K$_{2}$NbO$_{3}$Cl in Aem2
functional: r2SCAN
ε$_{∞}$ (r2SCAN): 3.63